Calculated properties

Calculations on Al2PtPd (P4/mmm) with optB88-vdW yield a volume of the conventional unit cell (Z = 1) of 59.79 Å³ and a volume per atom of 14.95 Å³.

Calculations on NaInGeF6 (F-43m) with PET-MAD-S 1.6 (machine-learned potential) yield a volume of the conventional unit cell of 568.6 Å³ and a number of atoms in the cell of 36.